Calculated properties

CN (Pnnm)
functional: r2SCAN meta-GGA
electron Fröhlich parameter α_e: 0.522
electron polaron stabilization energy: 72 meV
Frohlich coupling strength for holes: 0.357
h⁺ polaron binding energy: 49 meV
polaron-renormalized hole effective mass: 0.67 m_e

TlNO2 (thallous nitrite) (P3121)
functional: r2SCAN meta-GGA
electron Fröhlich parameter α_e: 5.48
electron polaron stabilization energy: 132 meV
average longitudinal optical (LO) phonon energy: 22 meV

LiInI4O12 (P-1)
functional: r2SCAN+rVV10 and r2SCAN
electron Fröhlich parameter α_e: 3.09
electron polaron stabilization energy: 160 meV
electron polaron effective mass: 2.2 m_e
Frohlich coupling strength for holes: 5.99
average longitudinal optical (LO) phonon energy: 50 meV

CuYBaS3 (Cmcm)
functional: r2SCAN meta-GGA
electron Fröhlich parameter α_e: 1.62
electron polaron stabilization energy: 52 meV
electron polaron effective mass: 0.83 m_e
Frohlich coupling strength for holes: 1.97
h⁺ polaron binding energy: 62 meV
polaron-renormalized hole effective mass: 1.3 m_e